## NaCl-type CdS
PET-OMAD-S (machine-learned potential) results
unit cell volume (Z = 4): 157.8 Å³

## tetragonal BaTiO3 [P4mm]
PET-OMat-S+D3(BJ) (machine-learned potential) results
conventional cell volume (Z = 1): 65.48 Å³
volume per atom: 13.10 Å³

## MoAlCu4 [C2, #5]
hybrid DFT (HSE06) results
remark: doubtful
cell volume V (Z = 2): 157.9 Å³

## CuAl4 [R-3m, #166]
DFT-PBEsol results
unit cell volume (hexagonal axes, Z = 3): 225.8 Å³
volume per atom: 15.05 Å³